{"formula": "Hf₂Si₂PI", "sg": "No. 99", "xc": "PBE", "cell volume [Å³]": 120.4, "number of atoms in the cell": 6}
{"formula": "Ge4SSe3", "sg": "Imma", "xc": "LDA", "cell volume (32 atoms) [Å³]": 651.2}
{"formula": "intermetallic Ta₆Mn₇", "sg": "No. 166", "xc": "r²SCAN", "cell volume (hexagonal axes) [Å³]": 581.5, "number of formula units Z": 3}
{"formula": "intermetallic AgLaSn", "sg": "No. 129", "xc": "r²SCAN", "cell volume (Z = 2) [Å³]": 163.9, "volume per atom [Å³]": 27.32}
{"formula": "Cs₄AuI₂Br", "sg": "No. 10", "xc": "r2SCAN+rVV10", "cell volume (Z = 1) [Å³]": 409.4, "volume per atom [Å³]": 51.18}
{"formula": "AlBN₂", "sg": "No. 12", "xc": "LDA", "cell volume (Z = 4) [Å³]": 160.1, "volume per atom [Å³]": 10.01}
{"formula": "Li2AuInCl6", "sg": "R3", "xc": "optB88-vdW", "cell volume (hexagonal axes) [Å³]": 660.5, "number of formula units Z": 3}
{"formula": "Cr₃GeO₈", "sg": "No. 47", "xc": "PET-OMat-S (machine-learned potential)", "cell volume [Å³]": 119.0, "number of formula units Z": 1}
{"formula": "La₂Bi₂O₄SeS", "sg": "No. 6", "xc": "r2SCAN+D4", "cell volume [Å³]": 205.7, "number of atoms in the cell": 10}
{"formula": "YSc2AlN4", "sg": "Pmmm", "xc": "LDA", "cell volume (Z = 1) [Å³]": 88.29}
{"formula": "intermetallic Fe₂RuAl₃", "sg": "No. 123", "xc": "PBEsol", "cell volume [Å³]": 72.76, "number of formula units Z": 1}
{"formula": "iron germanide Fe₃Ge", "sg": "No. 221", "xc": "PBEsol", "cell volume [Å³]": 46.03, "number of atoms in the cell": 4}
{"formula": "Sr₂Ca₄SeTe₅", "sg": "No. 12", "xc": "r²SCAN", "cell volume (Z = 2) [Å³]": 796.5, "volume per atom [Å³]": 33.19}
{"formula": "lutetium bismuth oxide LuBiO₄", "sg": "No. 13", "xc": "HSE06", "remark": "doubtful", "cell volume (12 atoms) [Å³]": 151.2}
{"formula": "CuAgSb", "sg": "I4/mmm", "xc": "r²SCAN", "cell volume [Å³]": 226.4, "number of atoms in the cell": 12}
{"formula": "intermetallic Mo₂Ru₃Ni", "sg": "No. 187", "xc": "SevenNet-l3i5 (machine-learned potential)", "cell volume (Z = 1) [Å³]": 84.70}
{"formula": "SbSe", "sg": "No. 164", "xc": "rVV10", "cell volume [Å³]": 347.9, "number of atoms in the cell": 12}
{"formula": "CSi3O8", "sg": "C2/m", "xc": "PBEsol", "cell volume [Å³]": 183.3, "number of formula units Z": 2}
{"formula": "WCu4Al3", "sg": "P4/mmm", "xc": "EAM (force field)", "cell volume [Å³]": 114.7, "number of atoms in the cell": 8, "volume per atom [Å³]": 14.33}
{"formula": "Ba4Zr3PbO12", "sg": "Im-3m", "xc": "r2SCAN+rVV10", "cell volume (40 atoms) [Å³]": 596.9}
{"formula": "intermetallic Sr₂Pd₂Bi", "sg": "No. 15", "xc": "r2SCAN+rVV10", "cell volume (20 atoms) [Å³]": 512.6}
{"formula": "intermetallic Sc₃ZnAl₂", "sg": "No. 123", "xc": "SevenNet-l3i5 (machine-learned potential)", "remark": "doubtful: it relaxed to a cell whose proportions differ from the given one's by over 8%", "cell volume [Å³]": 113.9, "number of formula units Z": 1, "volume per atom [Å³]": 18.99}
{"formula": "aluminum diboride", "sg": "No. 191", "xc": "LDA", "cell volume [Å³]": 24.81, "number of atoms in the cell": 3}
{"formula": "thallium manganese fluoride TlMn₂F₆", "sg": "No. 119", "xc": "r2SCAN+U", "cell volume (18 atoms) [Å³]": 268.6, "volume per atom [Å³]": 14.92}